With r²SCAN, we obtain for Ag3Bi [No. 194] a spectral reflectance R(λ) at 450 nm of 64 %, a spectral reflectance R(λ) at 550 nm of 65 %, a spectral reflectance R(λ) at 633 nm of 66 % and a spectral reflectance R(λ) at 650 nm of 65 %.

Calculations on Ba5Bi2OSe [No. 123] with SCAN yield a formation energy of -1.8 eV per atom.

With HSE, we obtain for RhGeRuO6 [No. 102] a theoretical E_gap of 1.1 eV.

Calculations on Y4Po3Te [No. 221] with GGA-PBEsol yield a formation energy of -1.1 eV per atom.

Calculations on BaSb2As2O11 [No. 166] with r²SCAN yield a min. optical phonon freq. at Γ (imag. as negative) of -186.7 cm⁻¹.

With r2SCAN+D3(BJ), we obtain for Au2AlGaS4 [I222] a me* of 0.36 m0.

Calculations on the 119Sn Mössbauer spectrum of Ni15AlSn4 [P4/mmm] with r²SCAN yield a ⟨δ⟩ relative to CaSnO3 or SnO2 of 1.41 mm/s.

With rVV10, we obtain for C24H15F6O8SbS8 [No. 2] (remark: without LO-TO splitting) a highest optical phonon frequency at Γ of 3462 cm⁻¹.

With r²SCAN, we obtain for the (101) Mg2PCl surface [No. 122] a surface energy σ of 0.4 J/m2.

Calculations on LaScAu4Zn2 [R-3m] with r²SCAN yield an EFG tensor eigenvalue Vzz for La of -4.36 ×10²¹ V/m², an asymmetry parameter of the electric field gradient at La of 0.00, a La quadrupolar coupling magnitude of 21.7 MHz, a max. NQR freq. (La) of 4.65 MHz, an EFG tensor eigenvalue Vzz for Sc of 0.07 ×10²¹ V/m² and an asymmetry parameter of the electric field gradient at Sc of 0.00.

With r2SCAN with spin–orbit coupling, we obtain for MnPd4Al3 [No. 166] a MAE per unit volume of 0.15 MJ/m³, a MAE of 0.11 meV per magnetic atom, an anisotropy field of 0.84 T, a magnetic hardness parameter of 0.98, a theoretical maximum energy product of 39 kJ/m³ and a magnetization due to electron spin of 0.44 T.

Calculations on NaTiVTe4 [No. 1] with r2SCAN+rVV10 yield a magnitude of the Ti spin magnetic moment with spin-orbit coupling of 0.27 Bohr magnetons, a magnitude of the V spin magnetic moment with spin-orbit coupling of 2.04 Bohr magnetons and a total spin magnetic moment with spin-orbit coupling of 2.29 μB per formula unit.

Calculations on SrMgPdSn2 [No. 129] with r²SCAN yield a volume-normalized absorption cross section of a small nanosphere in water (400–700 nm) of 22 μm²/μm³ and a volume-normalized absorption cross section of a small nanosphere in water (700–1350 nm) of 8.3 μm²/μm³.

Calculations on substitutional Sn on the Te site (Sn(Te)) in Te2SO7 [No. 31] (defect formation energy minimized over growth conditions) with r2SCAN+rVV10 with HSE06 band edges (remark: further charges may be stable) yield an E_f(q = -1, EF = E_VBM) of 4.16 eV and an E_f(q = -2, EF = E_VBM) of 6.99 eV.

Calculations on ZrAgIn [No. 194] with r²SCAN yield a Zr 4d electron count per atom (filled states) of 3.1, a band center ε_4d − EF of occupied Zr states of -1.73 eV, an Ag 4d electron count per atom (filled states) of 9.7, a band center ε_4d − EF of occupied Ag states of -5.35 eV, an In 5s electron count per atom (filled states) of 1.2 and a band center ε_5s − EF of occupied In states of -6.15 eV.

With MACE-MPA-0 (machine-learned potential), we obtain for MnFeCoSi [F-43m] a min. optical phonon freq. at Γ (imag. as negative) of 226.0 cm⁻¹.

With r²SCAN, we obtain for Ti4Nb3Al [No. 123] a ⟨V_Bader⟩(Ti) of 12.6 Å³, a ⟨V_Bader⟩(Nb) of 22.3 Å³ and a ⟨V_Bader⟩(Al) of 20.6 Å³.

Calculations on TaVSn2 [No. 107] (3 GPa) with HISS yield a theoretical E_gap of 0.0 eV.

Calculations on electrons in AuGeAs [C2] with HSE06 with spin–orbit coupling yield a peak thermoelectric power factor per relaxation time at 300 K of 19 ×10¹⁰ W/(m K² s), a peak thermoelectric power factor per relaxation time at 600 K of 56 ×10¹⁰ W/(m K² s) and a peak thermoelectric power factor per relaxation time at 900 K of 94 ×10¹⁰ W/(m K² s).

Calculations on KSc2NbO6 [R3] (on the lattice of KLu2NbO6) with DD-RSH-CAM yield a theoretical Eg (direct) of 6.528 eV.

With r2SCAN+rVV10, we obtain for Bi4InTe7 [No. 164] (remark: metallic, and in good metals electrons carry most of the heat) a B/G of 1.96, a longitudinal wave velocity of 2.66 km/s, a S-wave velocity VS of 1.47 km/s, an average sound velocity of 1.63 km/s, a Debye temperature of 150 K and a minimum lattice contribution to the thermal conductivity of 0.30 W/mK.

Calculations on CrReO4 [C2/m] with r2SCAN+U yield a (ρλ)_max (worst transport axis) of 321 ×10⁻¹⁶ Ω m².

Calculations on the (110) surface of Heusler HfPd2Sn [Fm-3m] (4.6 Å film) with optB88-vdW yield a work function of 4.4 eV.

With MACE-MPA-0 (machine-learned potential), we obtain for substitutional Ni on the In site (Ni(In)) in TiAl3-type Pd3In (1 out of 8) a substitution energy E_sub of 2.1 eV.